Simulation summary

When magnesium monoxide (MgO) (P6₃mc) is calculated with r²SCAN, the formation enthalpy is -2.84 eV atom⁻¹. In the lab, MgO (rock salt, Fm-3m) shows a formation enthalpy of -143.9 kcal/mol.

We ran r2SCAN+rVV10 on C₁₀H₅Cl₂NO₂ (P1̄) and found that its formation enthalpy is -0.22 eV atom⁻¹.

When Hf4RuAlC2 (P-6m2) is calculated with GGA-PBEsol, the formation enthalpy is -0.66 eV atom⁻¹.

When AlPt₈ (Cmmm) is calculated with r²SCAN, the formation enthalpy is -0.32 eV atom⁻¹.

We ran r²SCAN on KTP-type KSnO₅P and found that its formation enthalpy is -2.28 eV atom⁻¹.

We ran r²SCAN on TaNbCAs (P-3m1) and found that its formation enthalpy is -0.71 eV atom⁻¹.

We ran r²SCAN on InPtNa₃ (P6̄m2) and found that its formation enthalpy is -0.23 eV atom⁻¹.

When CaUO3 (Pmma) is calculated with r2SCAN+U, the formation enthalpy is -3.45 eV atom⁻¹.